Simulation summary

## orthorhombic AIS (AgInS<sub>2</sub>) (Pna2<sub>1</sub>)
HSE06 results
calculated band gap: 1.66 eV
experimental value: band gap = 1.96 eV (orthorhombic, single crystal)